Simulation summary

Task: estimate the r²SCAN + SOC result for NpLaO5 (C2/c).
Answer: r2SCAN+SOC band gap 1.04 eV

Q: What does r2SCAN give for ZnSeO4 (I-4)?
A: The single-crystal elastic constant C11 is 30.7 GPa, the single-crystal elastic constant C12 is 4.3 GPa, the single-crystal elastic constant C13 is 16.4 GPa, the single-crystal elastic constant C33 is 23.3 GPa, the single-crystal elastic constant C44 is 9.8 GPa and the single-crystal elastic constant C66 is 8.8 GPa.

Task: estimate the HSE06 result for In7N2P3As2 (P1).
Answer: calculated largest gap near EF 0.347 eV and calculated energy gap between occupied and unoccupied states 0.347 eV

Q: What does r²SCAN+rVV10 give for CoNb2Se4S2 (C2/m)?
A: The exfoliation energy per unit area is 22.9 meV Å⁻², the energy cost per atom of exfoliating a layer is 78 meV/atom, the monolayer density of states at the Fermi level is 0.12 per eV per atom, the single-layer work function Φ is 5.62 eV and the single-layer total magnetization is 0.68 μB per formula unit.